First-principles data

[r2SCAN+rVV10] Na5Bi4 (I4/mmm): least plasma energy over polarisations = 0.80 eV, share of sunlight that a flat surface absorbs = 25 %, plasmonic quality −ε1/ε2 at 555 nm = 2.87, reflectance at 555 nm = 73 %, contrast of the reflectance between polarisations at 555 nm = 67 points
[r2SCAN+rVV10] Sc2NBr2 (P-3m1): least plasma energy over polarisations = 0.70 eV, share of sunlight that a flat surface absorbs = 69 %, plasmonic quality −ε1/ε2 at 633 nm = 0.00, reflectance at 633 nm = 13 %
[r2SCAN] Au4Mg3LiGe4 (P-43m): least plasma energy over polarisations = 6.24 eV, share of sunlight that a flat surface absorbs = 31 %, plasmonic quality −ε1/ε2 at 633 nm = 1.91, reflectance at 633 nm = 77 %, transmittance of daylight through a film 10 nm thick = 61 %, contrast of the reflectance between polarisations at 633 nm = 0 points
[r2SCAN] AgBr4 (R-3m): least plasma energy over polarisations = 1.98 eV, share of sunlight that a flat surface absorbs = 70 %, plasmonic quality −ε1/ε2 at 633 nm = 0.00, reflectance at 633 nm = 16 %, transmittance of daylight through a film 10 nm thick = 48 %
[r2SCAN] half-Heusler MgNiSb (F-43m): least plasma energy over polarisations = 5.88 eV, share of sunlight that a flat surface absorbs = 45 %, plasmonic quality −ε1/ε2 at 800 nm = 0.47, reflectance at 800 nm = 45 %, transmittance of daylight through a film 10 nm thick = 76 %, contrast of the reflectance between polarisations at 800 nm = 0 points
[r2SCAN+rVV10] Na2TaWO6 (P4/mmm): least plasma energy over polarisations = 3.89 eV, share of sunlight that a flat surface absorbs = 51 %, plasmonic quality −ε1/ε2 at 633 nm = 0.00, reflectance at 633 nm = 5 %
[PBEsol] RhMg2Sr2 (P21/m), wavelength: 633, thickness: 10: least plasma energy over polarisations = 2.42 eV, ratio of the second-greatest to the greatest of the three principal plasma energies = 0.82, reflectance at 633 nm = 58 %, plasmonic quality −ε1/ε2 at 633 nm = 0.62, lightness L* = 80, redness a* = -1
[r2SCAN+rVV10] Sr2Ag2I (R-3m): least plasma energy over polarisations = 1.47 eV, share of sunlight that a flat surface absorbs = 51 %, plasmonic quality −ε1/ε2 at 1550 nm = 0.79, reflectance at 1550 nm = 62 %, contrast of the reflectance between polarisations at 1550 nm = 46 points